Simulation summary

LiNbO3-type PbZnO3
functional: r2SCAN+SOC
remark: The undoped crystal's own electrons and holes change the coefficient by 10 μV/K or more up to 10¹⁹ per cm³ at 300 K, up to 10²⁰ at 600 K and up to 10²¹ at 900 K, and the second set's often at heavier doping and lower temperature too. Those values, of which some even have their sign reversed, hang on the gap, and on giving electrons and holes the same relaxation time. r2SCAN usually makes a gap too narrow. HSE06 gives these bands a gap of 1.19 eV
Seebeck coefficient Sa of the undoped material at 300 K: -285 μV K⁻¹
Seebeck coefficient Sa of the undoped material at 600 K: -150 μV K⁻¹
Seebeck coefficient Sa of the undoped material at 900 K: -120 μV K⁻¹
Sc (undoped, 300 K): -306 μV K⁻¹
Sc (undoped, 600 K): -152 μV K⁻¹
Sc (undoped, 900 K): -119 μV K⁻¹

L12 ScAl3
functional: HSE06+SOC
thermoelectric power of the undoped crystal at 300 K: 1 μV K⁻¹
thermoelectric power of the undoped crystal at 600 K: 2 μV K⁻¹
thermoelectric power of the undoped crystal at 900 K: 2 μV K⁻¹

GeIrTe (space group P2_1/c, monoclinic)
functional: HSE06+SOC
thermoelectric power of the undoped crystal along its lowest-resistivity direction at 600 K: 723 μV K⁻¹
thermoelectric power of the undoped crystal along its lowest-resistivity direction at 900 K: 484 μV K⁻¹
Seebeck coefficient α without doping (second most conductive axis, T = 600 K): 216 μV K⁻¹
Seebeck coefficient α without doping (second most conductive axis, T = 900 K): 189 μV K⁻¹
undoped Seebeck coefficient along the third-best conducting direction at 600 K: -445 μV K⁻¹
undoped Seebeck coefficient along the third-best conducting direction at 900 K: -204 μV K⁻¹

Ba4RhSbO8 (space group Cmmm)
functional: HSE06+SOC
thermoelectric power of the undoped crystal at 900 K: -841 μV K⁻¹